Calculated properties

Li2InPb (Fm-3m) / r2SCAN / total magnetic moment per formula unit 0.00 μB
monoclinic Na6Sn2S7 (#15) / r2SCAN / total magnetic moment per formula unit 0.00 μB
Sr2FePtO6 (R-3) / HSE06 (remark: the magnetic order is undecided) / total magnetic moment per formula unit 1.0 μB
L12 CrPd3 / rVV10+SOC (remark: not the ground state) / total magnetic moment per formula unit 2.70 μB